First-principles data

Calculations on InGaAl3P5 in R3m with GFN1-xTB (tight binding) yield a volume of the unit cell (hexagonal axes) of 676.9 Å³ and a number of atoms in the cell of 30.
Calculations on CaVMnP2 in I-4m2 with DFT-r2SCAN (remark: doubtful) yield a volume of the unit cell of 176.7 Å³, a number of atoms in the cell of 10 and a volume per atom of 17.67 Å³.
With DFT-r2SCAN, we obtain for MgScGa6 in P4/mmm a volume of the unit cell of 138.1 Å³, a number of atoms in the cell of 8 and a volume per atom of 17.26 Å³.
With DFT-HSE06, we obtain for Lu5Ru4In in P4/mmm a volume of the unit cell (Z = 1) of 197.9 Å³.